## P6_3mc BeO(11-20) deposited on P-6m2 WN(10-10)
r²SCAN+rVV10 results
remark: this method missed its lab check
normal component of the film's electronic dielectric tensor: 2.95